Crystal & Space group & Functional & Maximum atomic-sphere spin moment excluding 4f moments [μB] & Energy difference E_non-AM − EAM between the most stable non-altermagnetic and altermagnetic orders [meV per magnetic atom] \\
\hline
monoclinic Nd2CoPtO6 & No. 14 & r2SCAN+U & 2.55 & -2.6 \\
PrFeSb3 & Pbcm & r2SCAN & 2.61 & -28 \\
orthorhombic Dy3Co6Sn5 & No. 71 & r2SCAN & 1.89 & -101 \\